DFT results

BiScS2 [P1] by r2SCAN+rVV10 → upper limit on the depth of the polar energy well -12.9 meV/atom, energy difference ΔE (non-polar reference minus polar structure) -12.9 meV/atom